| Crystal | Space group | Method | Dynamical stabilization temperature (SCPH, r2SCAN-corrected potential) [K] | Static ω of the softest cell-doubling phonon (T = 300 K, SCPH, r²SCAN-corrected ML potential) [cm^-1] | Static-limit frequency of the softest q = 0 optical phonon at 300 K from SCPH with a machine-learned force field corrected to r²SCAN [cm^-1] | Static ω of the lowest optical phonon at Γ (if polar, T = 300 K, SCPH, r²SCAN-corrected ML potential) [cm^-1] | Static ω_min in the supercell (SCPH, r2SCAN-corrected ML potential, T = 300 K) [cm^-1] | Vibrational entropy at 300 K from SCPH with an r2SCAN-corrected machine-learning potential [J/(mol K)] |
|---|---|---|---|---|---|---|---|---|
| Dy3CuSnSe7 | P63 | self-consistent phonons (a learned potential corrected by r2SCAN, on DFT's structure as the potential relaxed it when warm) | 0.0 | 23 | 13 | 13 | 13 | 487 |